At the LDA level, Mg$_{2}$STe (P3m1) shows a cell volume V (4 atoms) of 106.6 Å³. According to SevenNet-0 (machine-learned potential), AuGaPAs (P3m1) (remark: doubtful: it relaxed to a cell whose proportions differ from the given one's by over 8%) has a cell volume V of 91.33 Å³ and a number of atoms in the cell of 4. At the r2SCAN level, CaAgF$_{4}$ (I4$_{1}$/a) shows a cell volume V (Z = 4) of 325.2 Å³ and a volume per atom of 13.55 Å³. At the PET-OMAD-S (machine-learned potential) level, Hf2Ga2Al (Fdd2) shows a cell volume V of 690.3 Å³ and a number of formula units Z of 8. According to r2SCAN, Sn$_{2}$Si$_{3}$Ge$_{5}$ (I$\bar{4}$m2) has a cell volume V of 480.9 Å³, a number of atoms in the cell of 20 and a volume per atom of 24.05 Å³. According to PBEsol, δ-MgB$_{2}$H$_{8}$ has a cell volume V of 184.9 Å³ and a number of atoms in the cell of 22. According to r2SCAN, Ca$_{4}$RuSn (C2/c) has a cell volume V of 703.0 Å³ and a number of formula units Z of 4. According to SevenNet-0 (machine-learned potential), orthorhombic zinc monoantimonide (Pbca) has a cell volume V (16 atoms) of 404.0 Å³ and a volume per atom of 25.25 Å³. At the HSE06 level, Al$_{5}$As$_{4}$Sb (I$\bar{4}$m2) shows a cell volume V of 482.7 Å³ and a number of formula units Z of 2. According to rev-vdW-DF2, W$_{3}$Se$_{5}$S (Cm) has a cell volume V (18 atoms) of 364.2 Å³. At the MACE-MPA-0 (machine-learned potential) level, Sr$_{2}$RuNbO$_{6}$ (P4/mmm) shows a cell volume V (10 atoms) of 133.3 Å³. According to r2SCAN, Ba$_{2}$MgAg$_{2}$ (C2/m) has a cell volume V (20 atoms) of 670.8 Å³ and a volume per atom of 33.54 Å³. At the PBEsol level, MnCo$_{3}$Pt$_{2}$Ni$_{2}$ (P$\bar{4}$m2) shows a cell volume V (8 atoms) of 95.75 Å³. At the vdW-DF-cx level, BaNi$_{2}$P$_{4}$ (Immm) shows a cell volume V of 246.5 Å³ and a number of atoms in the cell of 14. At the PBE level, paraelectric hexagonal yttrium manganite shows a cell volume V of 127.5 Å³ and a number of formula units Z of 2. At the PET-MAD-S 1.6 (machine-learned potential) level, InGa2AsSb2 (I-4m2) shows a cell volume V (12 atoms) of 344.4 Å³.